r2SCAN predicts that Cd1 Hg1 Te7 Zn5 (R3m, rhombohedral) has a lowest optical phonon at the zone centre (negative if imaginary) of 17.85 cm⁻¹.

r2SCAN predicts that Mg1 O3 Zn2 (P-4m2, tetragonal) has a lowest optical phonon at the zone centre (negative if imaginary) of 81.42 cm⁻¹, a mean lattice thermal conductivity at 300 K of 29.82 W/(m K), a lattice thermal conductivity across the c axis at 300 K of 34.15 W/(m K), a lattice thermal conductivity along the c axis at 300 K of 21.15 W/(m K) and a mean lattice thermal conductivity at 300 K with a single isotope of each element of 31.96 W/(m K).

MACE-MPA-0 (machine-learned potential) predicts that ordered Mg0.25Cd0.5Zn0.25O (R3m, rhombohedral) (+1.8% shear strain between [0001] and [11-20]) has a lowest optical phonon at the zone centre (negative if imaginary) of 31.53 cm⁻¹.

r2SCAN gives LuScTi4Co6 (I4/mmm) a lowest optical phonon at the zone centre (negative if imaginary) of 95.44 cm⁻¹.